DFT results

Bi₂Al₄O₉ (010) (Pbam)/silicon (100) (Fd3̄m) interface, fit 2
functional: r2SCAN+rVV10 with HSE06 band edges
valence band step from the substrate to the film: -2.47 eV
conduction band step from the substrate to the film: 0.274 eV

In₃Al₃P₂Sb₄ (P3m1, no. 156)
functional: r2SCAN meta-GGA
mean atomic volume: 29.0 A^3/atom

CoZnGa (Pmmm, no. 47)
functional: r2SCAN meta-GGA
unscreened plasma frequency: 1.82 eV
Fermi-surface rms average of vF: 2.63 ×10⁵ m/s
electrical resistivity times electron MFP: 47.7 ×10⁻¹⁶ Ω m²
ħω_p,min: 1.72 eV
largest intraband plasma frequency: 1.91 eV
ρλ product along the best axis: 34.1 ×10⁻¹⁶ Ω m²

Sr₃InGaSn₂ (Imm2, no. 44)
functional: r2SCAN meta-GGA
compression modulus: 38 GPa

VSbSe3 (Pnma), at 600 K
functional: r2SCAN+rVV10
frequency below which phonons contribute 50% of κL in 100 nm grains: 47 cm⁻¹
frequency below which phonons contribute 90% of κL in 100 nm grains: 112 cm⁻¹

BaHgF6 (R-3m)
functional: r2SCAN meta-GGA
me* (∥ ab): 10 m_0
me*[001]: 16 m_0

YCuSe₂ (P3m1, no. 156)
functional: r2SCAN meta-GGA
average LO phonon energy: 26 meV

Ba₃Si₆O₁₂N₂ (P3̄, no. 147)
functional: r2SCAN meta-GGA
mass-specific isochoric heat capacity at 298 K: 0.469 J/(g K)

SrIr₅Zn₇ (C2, no. 5), Mg substitutional on Zn (Mg_Zn) (next to 4 Ir and 6 Zn), site fraction 1/14
functional: DFT (PBEsol)
substitution energy E_sub: 0.15 eV

K₃NiF₆ (I4/m, no. 87)
functional: r2SCAN+U
magnetic moment: 0.00 Bohr magnetons per atom

AgPuO(PO₄) (C2/c, no. 15)
functional: r2SCAN meta-GGA
CBM effective mass: 6.60 m_0

titanium nitride (001) deposited on sodium chloride (001) (rock salt structure)
functional: r2SCAN+rVV10
remark: this method failed a lab check: a work of adhesion's change between two substrates
separation work: 0.340 J m-2
effective work of adhesion min(W_sep, 2γ_metal): 0.337 J m-2
wetting angle: 144 degrees